First-principles data

Q: What does rMS-RPBEl give for PtTe5 in P2/m?
A: The cell volume (6 atoms) is 177.2 Å³ and the volume per atom is 29.53 Å³.

Q: What does r2SCAN give for NbVMo2 in Fm-3m?
A: The cell volume (16 atoms) is 248.6 Å³.